Computed values

According to DFT (r2SCAN), Ba7Rh(BO3)6 (R-3) has a shear modulus μ of 30.2 GPa, a Young's modulus of 79.4 GPa, a Poisson ratio of 0.31, a mass density of 5.01 g cm⁻³, a B of 69.2 GPa and a universal elastic anisotropy index of 0.14.
At the DFT (r2SCAN) level, AlAgBaF6 (P312, trigonal) (remark: has imaginary modes) shows an ion-clamped dielectric constant of 2.17, an index of refraction of 1.47, an optical birefringence of 0.025, a R (below E_g) of 0.037, an α_el of 9.79 Å³ per formula unit and a maximum polar LO phonon wavenumber of 641 cm^-1.
At the DFT (r2SCAN) level, matlockite-type europium oxide chloride shows a solar absorptance of an opaque sample of 87 %, a luminous transmittance of a 10 nm thick film of 85 %, a spectral width of the hyperbolic regime of 0.00 eV and an avg. Im ε_inter for λ from 800 to 2500 nm of 2.2.
At the DFT (r2SCAN) level, CsFeC3N3 (Fm-3m, cubic) shows a VB1–VB2 splitting of 0.00 eV.
According to DFT (r2SCAN), neodymium oxytelluride (I4/mmm, tetragonal) has an electron Fröhlich coupling constant of 4.08, a polaron binding energy E_pol (electron) of 146 meV, a hole Fröhlich coupling constant of 2.02, a binding energy E_pol of a hole polaron of 70 meV and a polaron mass for holes of 0.91 m0.
At the AMSET without the carriers' screening of phonons (r2SCAN's bands fitted to HSE06's, with spin-orbit coupling) level, InBiS3 (P2_1/m, monoclinic) shows a ratio of POP to total scattering rate for holes in the pristine crystal at T = 600 K of 95 %, a p-type power factor anisotropy at 600 K (AMSET, best-axis peak over worst-axis value at the same doping) of 2.5, a peak thermoelectric power factor (PF) for holes along the most favorable axis calculated with AMSET at 600 K of 15.0 μW/(cm K²), an electrical conductivity σ computed with AMSET for 10¹⁹ cm⁻³ hole doping at 600 K of 6 S/cm and an AMSET-calculated mobility at 600 K for a hole concentration of 10¹⁹ cm⁻³ of 4 cm²/(V s).
At the DFT (r2SCAN) level, silicon(IV) oxide (Pnnm, orthorhombic) shows a VB1–VB2 splitting of 0.00 eV.
At the r2SCAN+U level, K3CeNb2O8 (P-3m1) shows an electron effective mass of 1.60 m0.
At the DFT (r2SCAN) level, the (011) V3RbO8 surface (P2_1/m, monoclinic) (O-terminated, with O and O beneath, from the bulk band edges) shows a surface ionization potential (IP) of 7.70 eV.
At the PET-OMAD-S (machine-learned potential) level, Ag2CdSiSe3Te (Cm) (-1.5% biaxial strain in the (100) plane) shows a lowest q = 0 optical phonon frequency ν_opt (minus sign if imaginary) of 27.72 cm^-1.
According to G0W0@r2SCAN, AlB2-type tantalum diboride (P6/mmm, hexagonal) has a G0W0 electron lifetime at 2 eV of 9.4 fs, a G0W0 electron inelastic mean free path at 2 eV of 9.0 nm, a G0W0 electron inelastic mean free path at 5 eV of 2.1 nm, a quasihole lifetime at 2 eV from one-shot GW of 13.0 fs and a hot-hole inelastic mean free path λ_h at 2 eV from one-shot GW of 11.6 nm.
According to PET-OMat-S (machine-learned potential), GaCoRuZr (F-43m, cubic) has a V/N of 14.8 Å³ per atom.
At the CAM-B3LYP level, In5Sb3S3 (Pmm2, orthorhombic) (keeping the In5Sb3Se3 lattice) shows a computed band-gap energy of 2.79 eV.
At the r2SCAN+U shifted to the HSE06 gap level, Ce2Na2Br7 (Imm2, orthorhombic) shows a computed onset–gap separation (E_onset − E_gap) of 0.36 eV, a lowest photon energy with direct absorption coefficient α_dir ≥ 10 μm⁻¹ of 1.19 eV and a maximum theoretical PV efficiency for a 0.5-micrometer-thick absorber (direct absorption only) of 17.0 %.
At the DFT (r2SCAN) level, sodalite-type Al6Sr4O12S (300 K) shows a lattice thermal conductivity of 1.9 W m⁻¹ K⁻¹, an isotope-pure lattice thermal conductivity (LTC) of 1.9 W m⁻¹ K⁻¹, a lattice thermal conductivity including grain-boundary scattering (100 nm grains) of 1.6 W m⁻¹ K⁻¹, a phonon thermal diffusivity of 1.1 mm²/s, a volumetric specific heat at constant volume of 1.72 MJ/(m³ K) and a mode-heat-capacity-weighted average anharmonic linewidth as a percentage of frequency of 3.9.
At the DFT (r2SCAN) level, In3Co2Nb3 (P-62m, hexagonal) shows a lowest q = 0 optical phonon frequency ν_opt (minus sign if imaginary) of 93.58 cm^-1.